Simulation summary

r2SCAN meta-GGA gives tetragonal CuCmOTe (P4/nmm) a m_h* (ab plane) of 0.36 m0 and an effective hole mass along the crystallographic c axis of 2.7 m0.
r2SCAN+rVV10 gives trigonal In₃SeF₇ (P3m1) a m_h* (ab plane) of 6.8 m0 and an effective hole mass along the crystallographic c axis of 2.3 m0.
r2SCAN+rVV10 predicts that monoclinic C₁₀H₁₆O₅ (P2₁) has a m*_h,a of 11 m0 and a b-axis hole mass m_h,b of 16 m0.
r2SCAN meta-GGA predicts that CaAg5SbO6 (P-31c) has a m_h* (ab plane) of 1.6 m0 and an effective hole mass along the crystallographic c axis of 1.4 m0.
r2SCAN+rVV10 predicts that triclinic Sc(OH)Br₂·5H₂O (P1̄) has a hole mass m_h at 7 degrees from [011̄] of 5.7 m0 and a m_h* (12° from a) of 19 m0.
r2SCAN+rVV10 predicts that orthorhombic SrPb₄Se₅ (Immm) has a b-axis hole mass m_h,b of 0.18 m0, a m*_h,a of 0.24 m0 and an effective hole mass along the crystallographic c axis of 0.43 m0.
r2SCAN+rVV10 gives monoclinic SrCaCe₂As₄ (P2/m) a b-axis hole mass m_h,b of 1.3 m0, a hole effective mass m_h* at 9° from [001] of 1.3 m0 and a m_h at 9° to the (100) plane normal of 1.5 m0.
r2SCAN meta-GGA predicts that trigonal CaMg₂FeH₈ (P3̄m1) has a m_h* (ab plane) of 11 m0 and an effective hole mass along the crystallographic c axis of 6.7 m0.
r2SCAN meta-GGA predicts that monoclinic Na₃Ti₂VSe₆ (C2/m) has a m_h* (10° from a) of 1.9 m0, a valence-band hole effective mass at an angle of 10° to the reciprocal axis c* of 1.9 m0 and a b-axis hole mass m_h,b of 2.6 m0.
r2SCAN+rVV10 gives triclinic C₂₈H₄₀O₂ (P1̄) a hole mass m_h at 3 degrees from [110] of 6.9 m0 and a valence-band hole effective mass at an angle of 4° to the reciprocal axis c* of 23 m0.
r2SCAN+rVV10 gives monoclinic LaAs₃S₆ (P2₁/m) a valence-band hole effective mass at an angle of 8° to the reciprocal axis c* of 1.5 m0, a b-axis hole mass m_h,b of 1.7 m0 and a m_h* (8° from a) of 3.1 m0.
r2SCAN meta-GGA predicts that 6H-BaTcO3 (P63/mmc) has a m_h* (ab plane) of 3.9 m0 and an effective hole mass along the crystallographic c axis of 4.2 m0.
r2SCAN+U gives Mn3Fe2W(PO4)6 (P1) a hole mass m_h at 17 degrees from [101] of 4.2 m0, a hole effective mass at 17° from the normal to the ac plane of 7.7 m0 and a hole mass m_h at 4 degrees from [101̄] of 32 m0.
r2SCAN meta-GGA predicts that rhombohedral Tm₆TeO₁₂ (R3̄) has a m_h* (ab plane) of 3.0 m0 and an effective hole mass along the crystallographic c axis of 11 m0.
r2SCAN+rVV10 predicts that trigonal CsBiHgCl₆ (P312) has a m_h* (ab plane) of 36 m0 and an effective hole mass along the crystallographic c axis of 22 m0.
r2SCAN+rVV10 predicts that CsLi2BiI6 (R-3) has a m_h* (ab plane) of 1.6 m0 and an effective hole mass along the crystallographic c axis of 47 m0.